Computed values

When TePI (P3m1, #156) is calculated with RPA@r2SCAN, the heat of formation is 0.02 eV per atom.